DFT (r2SCAN) gives Ni4Cd (space group I4/m, tetragonal) a magnetic moment of 2.28 μB per formula unit.
r2SCAN+U+rVV10 gives titanium(IV) fluoride (space group P63/m, hexagonal) a magnetic moment of 0.00 μB/formula unit.
DFT (r2SCAN) gives Mg2Zn2Si5P7 (space group P2, monoclinic) a net magnetic moment of 0.00 μB/formula unit.
DFT (r2SCAN) gives DyMgCu (space group P-62m, hexagonal) (remark: 4f moments left out) a M_tot of 0.00 μB per formula unit.
DFT (r2SCAN) gives Rh3BSb (space group P-1) a magnetic moment per formula unit of 0.00 μB.
r2SCAN+U predicts that BiMn2O6 (space group P-31m, trigonal) has a net magnetic moment of 0.00 μB per formula unit.
r2SCAN+rVV10 gives PtI3Cl (space group Cc) a total magnetic moment per formula unit of 0.00 μB.
vdW-DF-cx gives berndtite (stannic sulfide) (space group P-3m1, trigonal) a total spin moment per formula unit of 0.00 μB.